First-principles data

formula  space group  functional  Sommerfeld constant γ [mJ/(mol K²)]
Ti4CN3  No. 166  PBEsol with the coupling to phonons  10.06
TiVC2  No. 166  PBEsol with the coupling to phonons  5.29